At the PBE-D4 level, STF-type SiO2 at 336 K and 8 bar (Xe alone) shows a −ΔH_ads of 33.2 kJ/mol, a barrier for diffusion through the framework of 1.64 RT and a log10 of the Henry coefficient in mmol g⁻¹ bar⁻¹ of 1.73.